Formula; Symmetry; Theory; Result
AlAu3NiPd3; C2, #5; r²SCAN; volume of the conventional unit cell (16 atoms) 242.7 Å³
Mg2Cd2Zn2Se3S3; P1; SevenNet-l3i5 (machine-learned potential); "volume of the conventional unit cell 298.6 Å³; number of atoms in the cell 12"
Nb2GeC MAX phase; P63/mmc; r2SCAN+rVV10; "volume of the conventional unit cell 114.1 Å³; number of atoms in the cell 8"
Hf4N5; I4/m, #87; r²SCAN; "volume of the conventional unit cell 224.0 Å³; number of formula units Z 2; volume per atom 12.44 Å³"